DFT results

| Formula | Space group | Case | Theory | Average Ir–O nearest-neighbor distance [Å] | Average Ta–O nearest-neighbor distance [Å] |
|---|---|---|---|---|---|
| La3Ir0.625Ta0.375O7 | Cmcm | random alloy | DFT (r2SCAN) | 1.98 | 2.00 |